First-principles data

compound, symmetry, theory, result
CrCuS₂, R3m, DFT-r2SCAN, unit-cell volume (hexagonal axes) 196.1 Å³; number of atoms in the cell 12
LiHfIrSn, F-43m, r2SCAN+D3(BJ), unit-cell volume 261.4 Å³; number of formula units Z 4
NaO₈Sr₆, P2₁/m, DFT-PBEsol, cell volume (Z = 2) 481.8 Å³
Ge₅N₈Si, R3̄m, PET-MAD-S 1.6 (machine-learned potential), conventional cell volume (hexagonal axes) 402.1 Å³; number of formula units Z 3; volume per atom 9.573 Å³
Bi₂CaMg₂, P3̄m1, DFT-r2SCAN, unit cell volume 150.1 Å³; number of formula units Z 1; volume per atom 30.02 Å³
Cs₂H₆Pd, Fm3̄m, DFT-r2SCAN, volume of the conventional unit cell 729.2 Å³; number of atoms in the cell 36; volume per atom 20.26 Å³
CuK₂O₅V, P2₁/m, r2SCAN+rVV10, volume of the conventional unit cell 295.2 Å³; number of atoms in the cell 18
CsMoNO₂, Pbcm, DFT-r2SCAN, cell volume 420.4 Å³; number of formula units Z 4
Al₃In₂Y₃Zn, P6̄2m, DFT-r2SCAN, unit cell volume 199.9 Å³; number of atoms in the cell 9
BPd₃, Pnma, DFT-r2SCAN, unit cell volume 203.4 Å³; number of formula units Z 4; volume per atom 12.71 Å³
1T-S₂Ta, -, rVV10, cell volume (3 atoms) 59.72 Å³
LiLa4AgO8, Cmmm, SevenNet-0+D3(BJ) (machine-learned potential), volume of the unit cell (Z = 2) 385.2 Å³; volume per atom 13.76 Å³
Ag₃Al, R3̄m, DFT-HSE06, "volume of the unit cell (hexagonal axes, 12 atoms) 206.3 Å³"
AlB₃O₆, C2, DFT-r2SCAN, unit-cell volume 212.0 Å³; number of atoms in the cell 20
Ag₃HfSe₈Y₃, R3̄m, r2SCAN+rVV10, "volume of the conventional unit cell (hexagonal axes, 45 atoms) 1118 Å³"
ZrTi3Si3Ge, Pm, DFT-PBEsol, unit cell volume (8 atoms) 124.3 Å³
AlCa₂Cu₃Sn₄, P4̄m2, DFT-PBEsol, unit cell volume 210.5 Å³; number of formula units Z 1
ordered Ge₃.₅Si₂.₅C, R3m, GFN1-xTB (tight binding), "unit cell volume (hexagonal axes, 42 atoms) 844.8 Å³; volume per atom 20.11 Å³"
CrCo5, P4/mmm, MEAM (force field), unit cell volume (6 atoms) 66.91 Å³
BeCd2HgTe4, Pm, DFT-PBE, volume of the conventional unit cell 260.0 Å³; number of formula units Z 1; volume per atom 32.50 Å³
GaAlAs2, P3m1, DFT-PBE, unit cell volume (4 atoms) 94.63 Å³; volume per atom 23.66 Å³
HfZrTi2S8, P1, PET-MAD-S 1.6 (machine-learned potential), unit cell volume 224.4 Å³; number of atoms in the cell 12
AcRuGe, P4/nmm, DFT-r2SCAN, unit cell volume 144.3 Å³; number of formula units Z 2
Ga₂SSb₂SeTe₄, P2/m, r2SCAN+D3(BJ), conventional cell volume 277.2 Å³; number of atoms in the cell 10; volume per atom 27.72 Å³
ZrNb3CrN5, Imm2, SevenNet-l3i5 (machine-learned potential), unit cell volume 216.4 Å³; number of atoms in the cell 20; volume per atom 10.82 Å³
NbAl4, R-3m, r2SCAN+SOC, unit cell volume (hexagonal axes) 250.9 Å³; number of formula units Z 3
CoNi₃Sn₄, R3, PET-OMat-S (machine-learned potential), volume of the conventional unit cell (hexagonal axes) 391.7 Å³; number of atoms in the cell 24
Ti3VAl2N2, P-6m2, DFT-r2SCAN, unit cell volume (16 atoms) 202.9 Å³; volume per atom 12.68 Å³
CSi3, P2/m, DFT (LDA), unit-cell volume 106.7 Å³; number of atoms in the cell 8
Cs3Y2I9, P63/mmc, r2SCAN+rVV10, cell volume V (Z = 2) 1275 Å³
AtBr₇Pb₄, P3m1, r2SCAN+rVV10, volume of the unit cell (12 atoms) 434.6 Å³
Hf₄O, P3̄m1, DFT-PBEsol, conventional cell volume 89.25 Å³; number of atoms in the cell 5